| Crystal | Symmetry | Method | Surface formation energy [J m-2] |
|---|---|---|---|
| AgHgAsO4 (010) | Fdd2 | r2SCAN | 0.63 |